Simulation summary

β-pyrochlore CsOs2O6 was studied in SevenNet-0 (machine-learned potential), where its unit-cell volume equals 1087 Å³ and its number of atoms in the cell equals 72.